{"formula": "monoclinic GeP", "xc": "revPBE", "remark": "it relaxed far from the starting structure", "unit cell volume [Å³]": 805.7, "number of formula units Z": 12}
{"formula": "RuCuGa2", "sg": "P4/mmm, #123", "xc": "SevenNet-l3i5 (machine-learned potential)", "remark": "doubtful: it relaxed to a cell whose proportions differ from the given one's by over 8%", "cell volume V (4 atoms) [Å³]": 56.69}
{"formula": "Ag6S2HCl", "sg": "C2", "xc": "GGA-PBEsol", "remark": "doubtful", "volume of the conventional unit cell [Å³]": 371.0, "number of formula units Z": 2}
{"formula": "SeF4", "sg": "P212121", "xc": "r2SCAN+rVV10", "cell volume [Å³]": 290.8, "number of formula units Z": 4}
{"formula": "Li2Ni3F8", "sg": "P4_332, #212", "xc": "r2SCAN+U", "conventional cell volume (52 atoms) [Å³]": 584.0}
{"formula": "SrCaTiZrO6", "sg": "F-43m, #216", "xc": "MACE-MPA-0 (machine-learned potential)", "unit cell volume [Å³]": 529.8, "number of formula units Z": 4}
{"formula": "SrAl2Te4", "sg": "P4/nbm, #125", "xc": "r2SCAN+rVV10", "cell volume [Å³]": 461.3, "number of formula units Z": 2}
{"formula": "Ta4Mo3", "sg": "P6/mmm", "xc": "HSE", "unit-cell volume (Z = 1) [Å³]": 121.4, "volume per atom [Å³]": 17.35}
{"formula": "WC-type MoP", "xc": "PET-OMAD-S (machine-learned potential)", "unit cell volume [Å³]": 28.15, "number of atoms in the cell": 2, "volume per atom [Å³]": 14.07}
{"formula": "Mg2InSbO6", "sg": "R3, #146", "xc": "PBEsol+D3(BJ)", "unit cell volume (hexagonal axes) [Å³]": 339.1, "number of formula units Z": 3}
{"formula": "ordered AlSb0.25As0.75", "sg": "P-43m, #215", "xc": "GGA-PBE", "volume of the unit cell (8 atoms) [Å³]": 201.1, "volume per atom [Å³]": 25.14}
{"formula": "ZnIn2O4", "sg": "R3m, #160", "xc": "SevenNet-l3i5+D3(BJ) (machine-learned potential)", "volume of the conventional unit cell (hexagonal axes, 21 atoms) [Å³]": 280.5}